Computed values

At the HSE06 + spin-orbit coupling level, n-type carriers in tetragonal Ba2Cu2TeSF2 (#99) shows a peak thermoelectric power factor per relaxation time at 300 K for a thermopower magnitude of 100 μV/K or more of 3.4 ×10¹⁰ W/(m K² s) and a peak thermoelectric power factor per relaxation time at 600 K for a thermopower magnitude of 100 μV/K or more of 11 ×10¹⁰ W/(m K² s).
At the r²SCAN + spin-orbit coupling level, p-type transport in orthorhombic Cd2ZnS3 (#44) shows a peak thermoelectric power factor per relaxation time at 300 K of 16 ×10¹⁰ W/(m K² s), a peak thermoelectric power factor per relaxation time at 600 K of 46 ×10¹⁰ W/(m K² s) and a peak thermoelectric power factor per relaxation time at 900 K of 78 ×10¹⁰ W/(m K² s).
At the HSE06 + spin-orbit coupling level, n-type carriers in rhombohedral InSbTe2 (#160) shows a peak thermoelectric power factor per relaxation time at 300 K of 20 ×10¹⁰ W/(m K² s), a peak thermoelectric power factor per relaxation time at 600 K of 69 ×10¹⁰ W/(m K² s) and a peak thermoelectric power factor per relaxation time at 900 K of 130 ×10¹⁰ W/(m K² s).
According to HSE06 + spin-orbit coupling, n-type carriers in monoclinic AgZnAsS3 (#9) has a peak thermoelectric power factor per relaxation time at 300 K for a thermopower magnitude of 100 μV/K or more of 19 ×10¹⁰ W/(m K² s).
At the HSE06 + spin-orbit coupling level, n-type carriers in hexagonal Ir6Sn5B2 (#189) shows a peak thermoelectric power factor per relaxation time at 300 K of 0.11 ×10¹⁰ W/(m K² s), a peak thermoelectric power factor per relaxation time at 600 K of 0.097 ×10¹⁰ W/(m K² s) and a peak thermoelectric power factor per relaxation time at 900 K of 0.0034 ×10¹⁰ W/(m K² s).
At the HSE06 + spin-orbit coupling level, n-type carriers in tetragonal CuMg2AlSe4 (#121) shows a peak thermoelectric power factor per relaxation time at 300 K of 1.7 ×10¹⁰ W/(m K² s), a peak thermoelectric power factor per relaxation time at 600 K of 4.8 ×10¹⁰ W/(m K² s) and a peak thermoelectric power factor per relaxation time at 900 K of 9.6 ×10¹⁰ W/(m K² s).
At the HSE06 + spin-orbit coupling level, p-type transport in tetragonal AgCu2TaS4 (#111) shows a peak thermoelectric power factor per relaxation time at 300 K of 12 ×10¹⁰ W/(m K² s), a peak thermoelectric power factor per relaxation time at 600 K of 32 ×10¹⁰ W/(m K² s) and a peak thermoelectric power factor per relaxation time at 900 K of 48 ×10¹⁰ W/(m K² s).
At the HSE06 + spin-orbit coupling level, n-type carriers in tetragonal Ba5BiSbO2 (#123) shows a peak thermoelectric power factor per relaxation time at 300 K of 2.5 ×10¹⁰ W/(m K² s), a peak thermoelectric power factor per relaxation time at 600 K of 6.7 ×10¹⁰ W/(m K² s) and a peak thermoelectric power factor per relaxation time at 900 K of 12 ×10¹⁰ W/(m K² s).
According to r²SCAN + spin-orbit coupling, holes in In3AlSb4 (P-43m) (remark: The undoped crystal's own electrons and holes change the coefficient by 10 μV/K or more up to 10¹⁸ per cm³ at 600 K and up to 10¹⁹ at 900 K, and the second set's often at heavier doping and lower temperature too. Those values, of which some even have their sign reversed, hang on the gap, and on giving electrons and holes the same relaxation time. r2SCAN usually makes a gap too narrow. HSE06 gives these bands a gap of 0.60 eV) has a peak thermoelectric power factor per relaxation time at 600 K for a thermopower magnitude of 100 μV/K or more of 15 ×10¹⁰ W/(m K² s) and a peak thermoelectric power factor per relaxation time at 900 K for a thermopower magnitude of 100 μV/K or more of 34 ×10¹⁰ W/(m K² s).
According to r²SCAN + spin-orbit coupling, electrons in SrYAl3O7 (Cmm2) has a peak thermoelectric power factor per relaxation time at 300 K of 2.8 ×10¹⁰ W/(m K² s), a peak thermoelectric power factor per relaxation time at 600 K of 7.7 ×10¹⁰ W/(m K² s) and a peak thermoelectric power factor per relaxation time at 900 K of 13 ×10¹⁰ W/(m K² s).
At the HSE06 + spin-orbit coupling level, electrons in SrSnS3 (Pnma) shows a peak thermoelectric power factor per relaxation time at 300 K of 9.0 ×10¹⁰ W/(m K² s), a peak thermoelectric power factor per relaxation time at 600 K of 21 ×10¹⁰ W/(m K² s) and a peak thermoelectric power factor per relaxation time at 900 K of 34 ×10¹⁰ W/(m K² s).
At the HSE06 + spin-orbit coupling level, n-type carriers in orthorhombic BaLa2O4 (#63) shows a peak thermoelectric power factor per relaxation time at 300 K of 3.7 ×10¹⁰ W/(m K² s), a peak thermoelectric power factor per relaxation time at 600 K of 10 ×10¹⁰ W/(m K² s) and a peak thermoelectric power factor per relaxation time at 900 K of 18 ×10¹⁰ W/(m K² s).
At the HSE06 + spin-orbit coupling level, n-type carriers in monoclinic Si2Te3S (#8) shows a peak thermoelectric power factor per relaxation time at 300 K of 3.2 ×10¹⁰ W/(m K² s), a peak thermoelectric power factor per relaxation time at 600 K of 9.0 ×10¹⁰ W/(m K² s) and a peak thermoelectric power factor per relaxation time at 900 K of 17 ×10¹⁰ W/(m K² s).
At the HSE06 + spin-orbit coupling level, n-type carriers in tetragonal In4GeSb2Te (#121) shows a peak thermoelectric power factor per relaxation time at 300 K of 0.52 ×10¹⁰ W/(m K² s), a peak thermoelectric power factor per relaxation time at 600 K of 3.1 ×10¹⁰ W/(m K² s) and a peak thermoelectric power factor per relaxation time at 900 K of 8.9 ×10¹⁰ W/(m K² s).
According to r²SCAN + spin-orbit coupling, n-type carriers in pyrochlore Sn2Ta2O7 has a peak thermoelectric power factor per relaxation time at 300 K of 17 ×10¹⁰ W/(m K² s), a peak thermoelectric power factor per relaxation time at 600 K of 27 ×10¹⁰ W/(m K² s) and a peak thermoelectric power factor per relaxation time at 900 K of 31 ×10¹⁰ W/(m K² s).
According to r²SCAN + spin-orbit coupling, p-type transport in orthorhombic Sc2TeSe2 (#71) (remark: The undoped crystal's own electrons and holes change the coefficient by 10 μV/K or more up to 10¹⁸ per cm³ at 900 K, and the second set's often at heavier doping and lower temperature too. Those values hang on the gap, and on giving electrons and holes the same relaxation time. r2SCAN usually makes a gap too narrow. HSE06 gives these bands a gap of 1.16 eV) has a peak thermoelectric power factor per relaxation time at 300 K for a thermopower magnitude of 100 μV/K or more of 2.3 ×10¹⁰ W/(m K² s) and a peak thermoelectric power factor per relaxation time at 600 K for a thermopower magnitude of 100 μV/K or more of 21 ×10¹⁰ W/(m K² s).
According to HSE06 + spin-orbit coupling, n-type carriers in orthorhombic Cd4SeS3 (#31) has a peak thermoelectric power factor per relaxation time at 300 K of 1.6 ×10¹⁰ W/(m K² s), a peak thermoelectric power factor per relaxation time at 600 K of 4.4 ×10¹⁰ W/(m K² s) and a peak thermoelectric power factor per relaxation time at 900 K of 7.9 ×10¹⁰ W/(m K² s).
At the HSE06 + spin-orbit coupling level, electrons in InN (F-43m) shows a peak thermoelectric power factor per relaxation time at 300 K of 0.83 ×10¹⁰ W/(m K² s), a peak thermoelectric power factor per relaxation time at 600 K of 2.4 ×10¹⁰ W/(m K² s) and a peak thermoelectric power factor per relaxation time at 900 K of 4.5 ×10¹⁰ W/(m K² s).
At the HSE06 + spin-orbit coupling level, electrons in stibnite Sb2S3 (Pnma) shows a peak thermoelectric power factor per relaxation time at 300 K of 12 ×10¹⁰ W/(m K² s), a peak thermoelectric power factor per relaxation time at 600 K of 23 ×10¹⁰ W/(m K² s) and a peak thermoelectric power factor per relaxation time at 900 K of 31 ×10¹⁰ W/(m K² s).
According to r²SCAN + spin-orbit coupling, n-type carriers in beta-hafnium nitride iodide (remark: The undoped crystal's own electrons and holes change the coefficient by 10 μV/K or more up to 10¹⁹ per cm³ at 900 K, and the second set's often at heavier doping and lower temperature too. Those values hang on the gap, and on giving electrons and holes the same relaxation time. r2SCAN usually makes a gap too narrow. HSE06 gives these bands a gap of 1.32 eV) has a peak thermoelectric power factor per relaxation time at 300 K of 12 ×10¹⁰ W/(m K² s), a peak thermoelectric power factor per relaxation time at 600 K of 24 ×10¹⁰ W/(m K² s) and a peak thermoelectric power factor per relaxation time at 900 K of 36 ×10¹⁰ W/(m K² s).
According to HSE06 + spin-orbit coupling, p-type transport in triclinic Ge7Si9 (#1) has a peak thermoelectric power factor per relaxation time at 300 K for a thermopower magnitude of 100 μV/K or more of 9.7 ×10¹⁰ W/(m K² s).
At the r²SCAN + spin-orbit coupling level, n-type carriers in tetragonal Cs2SrV4O12 (#123) shows a peak thermoelectric power factor per relaxation time at 300 K of 5.1 ×10¹⁰ W/(m K² s), a peak thermoelectric power factor per relaxation time at 600 K of 9.5 ×10¹⁰ W/(m K² s) and a peak thermoelectric power factor per relaxation time at 900 K of 11 ×10¹⁰ W/(m K² s).
At the r²SCAN + spin-orbit coupling level, p-type transport in monoclinic BaRh2Si9 (#15) (remark: The undoped crystal's own electrons and holes change the coefficient by 10 μV/K or more up to 10¹⁹ per cm³ at 300 K, up to 10²⁰ at 600 K and up to 10²⁰ at 900 K, and the second set's often at heavier doping and lower temperature too. Those values hang on the gap, and on giving electrons and holes the same relaxation time. HSE06 gives these bands a gap of 0.33 eV) shows a peak thermoelectric power factor per relaxation time at 300 K of 20 ×10¹⁰ W/(m K² s), a peak thermoelectric power factor per relaxation time at 600 K of 42 ×10¹⁰ W/(m K² s) and a peak thermoelectric power factor per relaxation time at 900 K of 50 ×10¹⁰ W/(m K² s).
According to r²SCAN + spin-orbit coupling, p-type transport in monoclinic La4N2Te2S (#12) (remark: The undoped crystal's own electrons and holes change the coefficient by 10 μV/K or more up to 10¹⁹ per cm³ at 900 K, and the second set's often at heavier doping and lower temperature too. Those values hang on the gap, and on giving electrons and holes the same relaxation time. r2SCAN usually makes a gap too narrow. HSE06 gives these bands a gap of 1.10 eV) has a peak thermoelectric power factor per relaxation time at 300 K for a thermopower magnitude of 100 μV/K or more of 5.1 ×10¹⁰ W/(m K² s).
At the r²SCAN + spin-orbit coupling level, p-type transport in cubic Cd4Al6O12Te (#217) (remark: The holes are so heavy that they may hop rather than move in bands, which the calculation assumes) shows a peak thermoelectric power factor per relaxation time at 300 K of 5.3 ×10¹⁰ W/(m K² s), a peak thermoelectric power factor per relaxation time at 600 K of 3.7 ×10¹⁰ W/(m K² s) and a peak thermoelectric power factor per relaxation time at 900 K of 2.8 ×10¹⁰ W/(m K² s).
At the r²SCAN + spin-orbit coupling level, n-type carriers in monoclinic Ba2Pd(PO4)2 (#12) shows a peak thermoelectric power factor per relaxation time at 300 K of 18 ×10¹⁰ W/(m K² s), a peak thermoelectric power factor per relaxation time at 600 K of 24 ×10¹⁰ W/(m K² s) and a peak thermoelectric power factor per relaxation time at 900 K of 28 ×10¹⁰ W/(m K² s).
At the r²SCAN + spin-orbit coupling level, p-type transport in tetragonal Cu2MgGeTe4 (#121) (remark: The undoped crystal's own electrons and holes change the coefficient by 10 μV/K or more up to 10¹⁸ per cm³ at 300 K, up to 10¹⁹ at 600 K and up to 10²⁰ at 900 K, and the second set's often at heavier doping and lower temperature too. Those values hang on the gap, and on giving electrons and holes the same relaxation time. r2SCAN usually makes a gap too narrow. HSE06 gives these bands a gap of 0.71 eV) shows a peak thermoelectric power factor per relaxation time at 300 K of 5.0 ×10¹⁰ W/(m K² s), a peak thermoelectric power factor per relaxation time at 600 K of 18 ×10¹⁰ W/(m K² s) and a peak thermoelectric power factor per relaxation time at 900 K of 36 ×10¹⁰ W/(m K² s).
At the HSE06 + spin-orbit coupling level, p-type transport in tetragonal CdBe4Te5 (#119) shows a peak thermoelectric power factor per relaxation time at 300 K for a thermopower magnitude of 100 μV/K or more of 5.3 ×10¹⁰ W/(m K² s).
At the HSE06 + spin-orbit coupling level, n-type carriers in orthorhombic NaMgH3 (sodium magnesium hydride) (#62) shows a peak thermoelectric power factor per relaxation time at 300 K of 13 ×10¹⁰ W/(m K² s), a peak thermoelectric power factor per relaxation time at 600 K of 44 ×10¹⁰ W/(m K² s) and a peak thermoelectric power factor per relaxation time at 900 K of 79 ×10¹⁰ W/(m K² s).
According to r²SCAN + spin-orbit coupling, p-type transport in monoclinic AgCuZrTe3 (#12) (remark: The undoped crystal's own electrons and holes change the coefficient by 10 μV/K or more up to 10¹⁸ per cm³ at 300 K, up to 10¹⁹ at 600 K and up to 10²⁰ at 900 K, and the second set's often at heavier doping and lower temperature too. Those values hang on the gap, and on giving electrons and holes the same relaxation time. r2SCAN usually makes a gap too narrow. HSE06 gives these bands a gap of 0.54 eV) has a peak thermoelectric power factor per relaxation time at 300 K for a thermopower magnitude of 100 μV/K or more of 3.6 ×10¹⁰ W/(m K² s) and a peak thermoelectric power factor per relaxation time at 600 K for a thermopower magnitude of 100 μV/K or more of 13 ×10¹⁰ W/(m K² s).
According to HSE06 + spin-orbit coupling, n-type carriers in monoclinic Sn3S4 (#12) has a peak thermoelectric power factor per relaxation time at 300 K for a thermopower magnitude of 100 μV/K or more of 3.3 ×10¹⁰ W/(m K² s) and a peak thermoelectric power factor per relaxation time at 600 K for a thermopower magnitude of 100 μV/K or more of 37 ×10¹⁰ W/(m K² s).
According to r²SCAN + spin-orbit coupling, holes in cubic CdO2 (Pa-3) has a peak thermoelectric power factor per relaxation time at 300 K of 18 ×10¹⁰ W/(m K² s), a peak thermoelectric power factor per relaxation time at 600 K of 60 ×10¹⁰ W/(m K² s) and a peak thermoelectric power factor per relaxation time at 900 K of 99 ×10¹⁰ W/(m K² s).